DFT results

Compound; Space group; Method; Result
tetragonal Li₂AlGaTe₄; I4̄, #82; PBEsol; "cell volume 471.2 Å³; number of formula units Z 2; volume per atom 29.45 Å³"
tetragonal ZrWSe₄; P4/mmm, #123; PBEsol; conventional cell volume (Z = 1) 125.7 Å³